DFT results

formula & symmetry & method & conventional cell volume [Å³] & number of formula units Z & volume per atom [Å³] \\
\hline
LiGa2 & Immm, #71 & r2SCAN meta-GGA & 205.2 & 4 & 17.10 \\